DFT results

With DFT (r2SCAN), we obtain for Al4B2As5Sb (space group P3m1) a cell volume V (12 atoms) of 250.1 Å³.